crystal, space group, theory, average volume per atom [A^3/atom]
PtCoTeO6, P42nm, r²SCAN+U, 10.9